When the Ta-Re-Tc compound Ta6ReTc [I4/mmm, no. 139] is calculated with r²SCAN, the L* is 77, the redness (a*) is 5, the CIE 1976 b* coordinate is 2 and the CIELAB chroma C* is 5.
We ran r2SCAN+rVV10 on amorphous Ga18As6Te76 (remark: a learned potential made the glass) and found that its mass density is 5.49 g/cm3.